First-principles data

Compound	Symmetry	Functional	Remark	Result
SnCdCs₂TeSe₃	P2₁	hybrid DFT (HSE06)	-	unit cell volume (16 atoms) 581.2 Å³
Ru₂HfB₂	I4/mmm	DFT (LDA)	-	unit cell volume 116.2 Å³; number of formula units Z 2
Zn₄Pd₃Mg₂	C2/m	DFT (r2SCAN)	-	unit cell volume 266.4 Å³; number of atoms in the cell 18
CmO	Fm3̄m	DFT-PBEsol	not the ground state	unit-cell volume (8 atoms) 116.7 Å³
Sc₂BiO₅	C2/c	r2SCAN+rVV10	-	unit cell volume (64 atoms) 856.3 Å³
HfRuN2	P-6m2	DFT-PBEsol	-	unit-cell volume (4 atoms) 42.61 Å³
Mg₂SrP₂	P3̄m1	DFT (LDA)	-	cell volume (Z = 1) 111.4 Å³
GaReMo₂Ge₅	I4mm	DFT (r2SCAN)	-	unit-cell volume 267.1 Å³; number of atoms in the cell 18
Pt₄Ta	I4/m	r2SCAN+SOC	-	unit-cell volume (Z = 2) 155.5 Å³; volume per atom 15.55 Å³
AlBeB	F4̄3m	hybrid DFT (HSE06)	-	conventional cell volume (Z = 4) 120.6 Å³
I-WCu₂S₄	-	r2SCAN+rVV10	-	cell volume (Z = 2) 293.9 Å³
ZrHfSe₄	P4/nbm	PET-MAD-S 1.6 (machine-learned potential)	-	volume of the conventional unit cell 288.7 Å³; number of formula units Z 2
In₅N₄P	R3m	WC	-	volume of the conventional unit cell (hexagonal axes) 527.6 Å³; number of atoms in the cell 30
Mn₅GeB₂	I4/mcm	DFT (r2SCAN)	-	volume of the unit cell 342.7 Å³; number of formula units Z 4
cubic ReO₃	Pm3̄m	DFT-PBEsol	-	conventional cell volume 52.60 Å³; number of formula units Z 1; volume per atom 13.15 Å³
CrVB₂	Amm2	DFT (r2SCAN)	-	unit cell volume 68.73 Å³; number of formula units Z 2
BiIn₂CuPd	P3m1	DFT (r2SCAN)	-	unit cell volume (Z = 1) 107.9 Å³; volume per atom 21.58 Å³
ordered Hf₀.₅Zr₀.₅S₂	Pmmn	DFT (r2SCAN)	-	cell volume V (12 atoms) 246.7 Å³
NiPtPdTe₆	P312	MACE-MPA-0 (machine-learned potential)	-	cell volume 226.0 Å³; number of atoms in the cell 9
Sn₂Rb₂O₃	C2/c	r2SCAN+rVV10	-	volume of the conventional unit cell 632.2 Å³; number of atoms in the cell 28; volume per atom 22.58 Å³
CuGeAsTe	P2₁/c	DFT (r2SCAN)	-	volume of the conventional unit cell (16 atoms) 404.6 Å³; volume per atom 25.29 Å³
Mn₂S₃	R3̄c	DFT (r2SCAN)	-	cell volume (hexagonal axes, 30 atoms) 514.3 Å³; volume per atom 17.14 Å³
NbTi₂Ge₆	C222	hybrid DFT (HSE06)	-	unit cell volume (18 atoms) 282.8 Å³
C₁₀H₁₂ClN₃O	P1̄	r2SCAN+rVV10	-	volume of the unit cell 496.3 Å³; number of atoms in the cell 54; volume per atom 9.190 Å³